First-principles data

When Te₃SeO₈ in Pm is calculated with rVV10 (remark: doubtful: the cell and its end members may not have kept one structure), the E_mix (ref. SeO₂ and TeO₂, both Pmc21) is 1.408 meV atom⁻¹.